Calculated properties

amorphous Ta28.57O71.43 (at.%), As_Ta defect, site-averaged / HSE06 (remark: this method missed its lab check; a learned potential made the glass) / ε_vert(-2→-1) − E_VBM: 0.83 eV / energy separation from the vertical -2 → -1 level up to the conduction band edge: 4.05 eV